First-principles data

| Formula | Space group | Case | Theory | Remark | Energy of formation [eV] |
|---|---|---|---|---|---|
| Ag₂Cs₂Te₄Zr | C222 | neutral missing Ag atom (VAg), silver chemical potential at its upper limit | r²SCAN+rVV10 | - | 1.27 |
| CuO₅RuSr | C2/c | neutral missing Cu atom (VCu), 32-atom supercell, elemental reference states | optPBE-vdW | doubtful: it includes the strain energy of another functional's geometry | 1.89 |
| C₂Hf₂N₅Ti₅ | C2/m | neutral missing Hf atom (VHf), 42-atom supercell, elemental reference states | PBEsol | - | 4.73 |
| Al₂GaHf | I4/mmm | neutral missing Hf atom (VHf), 36-atom supercell, elemental reference states | r2SCAN | - | 3.15 |